According to HSE06+BSE, CaPdO3 [P63/mmc] has a lowest optically allowed excitonic transition energy of 3.081 eV.
According to HSE06+BSE, trigonal FeC₆Ge₂N₆ [P3̄, trigonal] has a lowest optically allowed excitonic transition energy of 4.273 eV and a n(589 nm) with excitonic effects of 2.063.
At the G0W0+BSE level, cubic rubidium lead rhodium fluoride RbPbRhF₆ [F4̄3m, cubic] shows a lowest optically allowed excitonic transition energy of 3.261 eV.
At the G0W0+BSE level, hexagonal SrNiO3 [P63/mmc] shows a lowest optically allowed excitonic transition energy of 3.453 eV and an absorption edge at α = 10 μm⁻¹ of 3.251 eV.
At the HSE06+BSE level, hexagonal barium nickelate [P6₃mc, hexagonal] (+2% biaxial strain in the (0001) plane, other dimensions held) shows a lowest optically allowed excitonic transition energy of 2.684 eV.